Simulation summary

| Formula | Space group | Method | Result |
|---|---|---|---|
| Ca2Ag5Al2 | P4/mmm | optPBE-vdW | cell volume V (9 atoms) 192.6 Å³ |
| ZrCuSn | P6_3mc, hexagonal | r2SCAN | cell volume V (Z = 2) 112.7 Å³ |
| ZrPdS4 | P2/m | vdW-DF-C09 | cell volume V 114.5 Å³; number of atoms in the cell 6 |
| Hf3GeO8 | Pmmm, orthorhombic | r2SCAN | cell volume V (12 atoms) 140.6 Å³ |
| CdZn4Se5 | I-4m2, tetragonal | PBEsol | cell volume V 469.7 Å³; number of formula units Z 2 |
| Hf2TiCoV4Ge4 | Amm2, orthorhombic | PBEsol | cell volume V 364.7 Å³; number of formula units Z 2 |
| Ag3Cd2GeO6 | C2/m, monoclinic | r2SCAN | cell volume V (24 atoms) 336.2 Å³ |
| NaPt2Se3 | R-3m, rhombohedral | r2SCAN | cell volume V (hexagonal axes, 36 atoms) 832.7 Å³ |
| Cd3Zn3S2Te2Se2 | Pm, monoclinic | PET-OMAD-S (machine-learned potential) | cell volume V 309.5 Å³; number of formula units Z 1; volume per atom 25.80 Å³ |
| AlNbO4 (aluminum orthoniobate) | Fd-3m, cubic | r2SCAN | cell volume V (Z = 8) 584.8 Å³; volume per atom 12.18 Å³ |
| SnSi5C6 | C2, monoclinic | GFN1-xTB (tight binding) | cell volume V 276.9 Å³; number of formula units Z 2; volume per atom 11.54 Å³ |
| GaS (gallium monosulfide) | P6_3mc, hexagonal | SevenNet-0+D3(BJ) (machine-learned potential) | cell volume V (16 atoms) 344.4 Å³ |